Task: estimate the r2SCAN+rVV10 result for AgSr₃N (Pm3̄m).
Answer: mean Bader basin volume V_Bader of Sr 22.1 Å^3, mean Bader basin volume V_Bader of Ag 52.4 Å^3 and mean Bader basin volume V_Bader of N 21.5 Å^3

Task: estimate the DFT (r2SCAN) result for NpLa₃O₈ (Cmcm).
Answer: mean Bader basin volume V_Bader of La 18.6 Å^3, mean Bader basin volume V_Bader of Np 13.0 Å^3 and mean Bader basin volume V_Bader of O 13.9 Å^3

Task: estimate the DFT (r2SCAN) result for SrCaPd4 (F-43m).
Answer: mean Bader basin volume V_Bader of Sr 17.6 Å^3, mean Bader basin volume V_Bader of Ca 13.8 Å^3 and mean Bader basin volume V_Bader of Pd 21.4 Å^3

Task: estimate the DFT (r2SCAN) result for PdBa₂O₃ (Immm).
Answer: mean Bader basin volume V_Bader of Ba 23.3 Å^3, mean Bader basin volume V_Bader of Pd 17.2 Å^3 and mean Bader basin volume V_Bader of O 13.7 Å^3

Q: What does r2SCAN+rVV10 give for C₁₆H₁₄Cl₂O₂ (P1̄)?
A: The mean Bader basin volume V_Bader of C is 9.8 Å^3, the mean Bader basin volume V_Bader of H is 6.4 Å^3, the mean Bader basin volume V_Bader of O is 13.6 Å^3 and the mean Bader basin volume V_Bader of Cl is 29.6 Å^3.

Q: What does DFT (r2SCAN) give for WFe4Pd (F-43m)?
A: The mean Bader basin volume V_Bader of W is 16.0 Å^3, the mean Bader basin volume V_Bader of Fe is 10.9 Å^3 and the mean Bader basin volume V_Bader of Pd is 16.2 Å^3.

Q: What does DFT (r2SCAN) give for HfTi5N4 (C2/m)?
A: The mean Bader basin volume V_Bader of Hf is 10.3 Å^3, the mean Bader basin volume V_Bader of Ti is 12.2 Å^3 and the mean Bader basin volume V_Bader of N is 11.7 Å^3.

Task: estimate the DFT (r2SCAN) result for Ta₂YN₄ (Cmcm).
Answer: mean Bader basin volume V_Bader of Y 12.0 Å^3, mean Bader basin volume V_Bader of Ta 10.1 Å^3 and mean Bader basin volume V_Bader of N 12.4 Å^3

Task: estimate the DFT (r2SCAN) result for AlMn₂C (P6₃/mmc).
Answer: mean Bader basin volume V_Bader of Mn 11.1 Å^3, mean Bader basin volume V_Bader of Al 13.7 Å^3 and mean Bader basin volume V_Bader of C 9.2 Å^3

Q: What does r2SCAN+rVV10 give for CePb₂Cs₃Se₆ (C2/m)?
A: The mean Bader basin volume V_Bader of Cs is 38.2 Å^3, the mean Bader basin volume V_Bader of Pb is 25.5 Å^3, the mean Bader basin volume V_Bader of Ce is 19.9 Å^3 and the mean Bader basin volume V_Bader of Se is 37.2 Å^3.

Task: estimate the DFT (r2SCAN) result for HfMg₄Sc₅ (P4/mmm).
Answer: mean Bader basin volume V_Bader of Sc 18.2 Å^3, mean Bader basin volume V_Bader of Mg 27.0 Å^3 and mean Bader basin volume V_Bader of Hf 35.3 Å^3

Q: What does r2SCAN+rVV10 give for Rb₅Cl₂F₃ (C2/m)?
A: The mean Bader basin volume V_Bader of Rb is 27.1 Å^3, the mean Bader basin volume V_Bader of Cl is 37.8 Å^3 and the mean Bader basin volume V_Bader of F is 19.1 Å^3.

Q: What does DFT (r2SCAN) give for VPbTlO₅ (C2/c)?
A: The mean Bader basin volume V_Bader of Tl is 16.0 Å^3, the mean Bader basin volume V_Bader of Pb is 21.4 Å^3, the mean Bader basin volume V_Bader of V is 7.6 Å^3 and the mean Bader basin volume V_Bader of O is 15.0 Å^3.

Q: What does r2SCAN+rVV10 give for TlTaSBr4 (C2)?
A: The mean Bader basin volume V_Bader of Tl is 31.2 Å^3, the mean Bader basin volume V_Bader of Ta is 12.4 Å^3, the mean Bader basin volume V_Bader of S is 28.0 Å^3 and the mean Bader basin volume V_Bader of Br is 33.5 Å^3.

Q: What does DFT (r2SCAN) give for BaMg2Ge2 (P4/nmm)?
A: The mean Bader basin volume V_Bader of Ba is 28.2 Å^3, the mean Bader basin volume V_Bader of Mg is 7.5 Å^3 and the mean Bader basin volume V_Bader of Ge is 40.3 Å^3.

Q: What does DFT (r2SCAN) give for Rh₂NiMg₆ (P4₂/mnm)?
A: The mean Bader basin volume V_Bader of Mg is 6.6 Å^3, the mean Bader basin volume V_Bader of Ni is 23.8 Å^3 and the mean Bader basin volume V_Bader of Rh is 42.4 Å^3.

Task: estimate the r2SCAN+rVV10 result for C₈H₁₀N₄O₄ (P1̄).
Answer: mean Bader basin volume V_Bader of C 7.9 Å^3, mean Bader basin volume V_Bader of H 4.2 Å^3, mean Bader basin volume V_Bader of O 16.6 Å^3 and mean Bader basin volume V_Bader of N 13.9 Å^3

Q: What does DFT (r2SCAN) give for Ti₂InBa₃O₉ (P3̄m1)?
A: The mean Bader basin volume V_Bader of Ba is 21.3 Å^3, the mean Bader basin volume V_Bader of In is 10.9 Å^3, the mean Bader basin volume V_Bader of Ti is 6.9 Å^3 and the mean Bader basin volume V_Bader of O is 12.9 Å^3.

Q: What does r2SCAN+U+rVV10 give for Cu₂AgRb₃Cl₈ (C2/m)?
A: The mean Bader basin volume V_Bader of Rb is 28.3 Å^3, the mean Bader basin volume V_Bader of Ag is 17.5 Å^3, the mean Bader basin volume V_Bader of Cu is 13.8 Å^3 and the mean Bader basin volume V_Bader of Cl is 31.6 Å^3.

Task: estimate the DFT (r2SCAN) result for Ca₂BaGe₄ (Immm).
Answer: mean Bader basin volume V_Bader of Ba 27.1 Å^3, mean Bader basin volume V_Bader of Ca 15.5 Å^3 and mean Bader basin volume V_Bader of Ge 31.2 Å^3

Task: estimate the DFT (r2SCAN) result for HfSc₃Y (Pmma).
Answer: mean Bader basin volume V_Bader of Y 27.3 Å^3, mean Bader basin volume V_Bader of Sc 19.8 Å^3 and mean Bader basin volume V_Bader of Hf 39.6 Å^3

Q: What does DFT (r2SCAN) give for AlB2-type yttrium diboride (P6/mmm)?
A: The mean Bader basin volume V_Bader of Y is 13.4 Å^3 and the mean Bader basin volume V_Bader of B is 11.5 Å^3.

Q: What does r2SCAN+U+rVV10 give for PuCuBr₅ (C2/c)?
A: The mean Bader basin volume V_Bader of Cu is 15.9 Å^3, the mean Bader basin volume V_Bader of Pu is 19.6 Å^3 and the mean Bader basin volume V_Bader of Br is 38.3 Å^3.

Task: estimate the DFT (r2SCAN) result for YGdLi₂F₈ (I4̄).
Answer: mean Bader basin volume V_Bader of Li 3.1 Å^3, mean Bader basin volume V_Bader of Gd 13.5 Å^3, mean Bader basin volume V_Bader of Y 11.6 Å^3 and mean Bader basin volume V_Bader of F 14.3 Å^3